Calculated properties

- Na2MgBr4 (Pbam), (001) surface: r2SCAN+rVV10 surface energy per unit area 0.32 J/m2
- Fm-3m TiN(100) on I-4 ZnIn2Se4(100): r2SCAN+rVV10 (remark: this method failed a lab check: work of separation) W_sep 0.823 J/m2
- Li2MgHfNb2W3O18 (P3): DFT (r2SCAN) V/N 11.9 Å^3/atom
- antiperovskite Ca3BiN (Pm-3m): DFT (r2SCAN) shear modulus G 51.8 GPa, Young's modulus E 120 GPa, Poisson's ratio (μ) 0.16, theoretical density 4.89 g/cm3, bulk modulus 59.4 GPa, universal anisotropic index 0.01
- P63/mmc Sr(0001) on P63/mmc MoSe2(0001): r2SCAN+rVV10 (remark: this method failed a lab check: work of separation) W_sep 0.972 J/m2
- Cu3GeO4 (Cm): hybrid DFT (HSE06) theoretical minimum vertical gap between the valence and conduction bands 0.43 eV
- NbNiAs (Pnma), free holes: HSE06 with spin–orbit coupling maximum S²σ/τ at room temperature 16 ×10¹⁰ W/(m K² s), maximum S²σ/τ at 600 K 33 ×10¹⁰ W/(m K² s), maximum S²σ/τ at 900 K 28 ×10¹⁰ W/(m K² s)
- amorphous Zn65In25Sn10 oxide: r2SCAN+rVV10 (remark: a learned potential made the glass) density (d) 6.188 g/cm3, elastic modulus 103.783 GPa, average cation coordination number 4.763, mean bond length ⟨d⟩ 2.053 Å, formation energy per atom -1.642 eV atom⁻¹